First-principles data

Formula	Symmetry	Method	Remark	Result
Al<sub>2</sub>B<sub>3</sub>P<sub>4</sub>Sb	R3m	DFT (r2SCAN)	-	minimum optical phonon frequency ω<sub>min</sub> at the Γ point (imaginary modes negative) 80.58 cm-1
CrRh<sub>2</sub>O<sub>6</sub>	P-31m	DFT (r2SCAN)	-	Curie transition temperature 546 K; MFA critical temperature T<sub>c</sub> 637 K; Curie–Weiss temperature 637 K
In<sub>2</sub>SeBr<sub>2</sub>Cl<sub>2</sub>	Fmmm	DFT-PBEsol	doubtful	average electronic part of the relative permittivity 5.570; long-wavelength refractive index n<sub>∞</sub> averaged over polarisation directions 2.360
C<sub>3</sub>H<sub>10</sub>NO<sub>5</sub>P	P2<sub>1</sub>/c	r2SCAN+rVV10	-	energy above the convex hull 162 meV/atom; E<sub>coh</sub> 4.26 eV per atom; ρ<sub>calc</sub> 1.57 g/cc